CrF₆In₂ (space group P-1) | r2SCAN+U | rms displacement along one axis at 298 K (In) 0.111 Å | rms displacement along one axis at 298 K (Cr) 0.105 Å | rms displacement along one axis at 298 K (F) 0.138 Å
O₁₂Pt₂Y₅ (space group C2/m) | DFT (r2SCAN) | rms displacement along one axis at 298 K (Y) 0.064 Å | rms displacement along one axis at 298 K (Pt) 0.053 Å | rms displacement along one axis at 298 K (O) 0.075 Å
Ag₂Ba₂F₂SeTe (space group P4mm) | DFT (r2SCAN) | rms displacement along one axis at 298 K (Ag) 0.166 Å | rms displacement along one axis at 298 K (Ba) 0.105 Å | rms displacement along one axis at 298 K (Te) 0.113 Å | rms displacement along one axis at 298 K (Se) 0.116 Å | rms displacement along one axis at 298 K (F) 0.118 Å
stannite-type CZTS | DFT (r2SCAN) | rms displacement along one axis at 298 K (Cu) 0.125 Å | rms displacement along one axis at 298 K (Zn) 0.106 Å | rms displacement along one axis at 298 K (Sn) 0.091 Å | rms displacement along one axis at 298 K (S) 0.095 Å
Sr2GdSbO6 (space group P21/c) | DFT (r2SCAN) | rms displacement along one axis at 298 K (Sr) 0.087 Å | rms displacement along one axis at 298 K (Gd) 0.063 Å | rms displacement along one axis at 298 K (Sb) 0.053 Å | rms displacement along one axis at 298 K (O) 0.091 Å
BCa₂HN₂ (space group Pnma) | DFT (r2SCAN) | rms displacement along one axis at 298 K (Ca) 0.093 Å | rms displacement along one axis at 298 K (B) 0.088 Å | rms displacement along one axis at 298 K (N) 0.101 Å | rms displacement along one axis at 298 K (H) 0.157 Å
Mg₂NbO₆Sc (space group R3) | DFT (r2SCAN) | rms displacement along one axis at 298 K (Mg) 0.074 Å | rms displacement along one axis at 298 K (Sc) 0.064 Å | rms displacement along one axis at 298 K (Nb) 0.057 Å | rms displacement along one axis at 298 K (O) 0.073 Å
CaCs₂F₄ (space group I4/mmm) | DFT (r2SCAN) | rms displacement along one axis at 298 K (Cs) 0.136 Å | rms displacement along one axis at 298 K (Ca) 0.098 Å | rms displacement along one axis at 298 K (F) 0.153 Å